Calculated properties

crystal, space group, theory, result
Zr3TiS8, R-3m, HSE06, theoretical least direct gap 1.32 eV; theoretical band gap with spin-orbit coupling 1.29 eV
Np2O3Cl4, P-1, r2SCAN+rVV10, "electrons per atom (filled shells, Cl 3p) 5.2; band centre from the valence band top (filled shells, Cl 3p) -1.85 eV"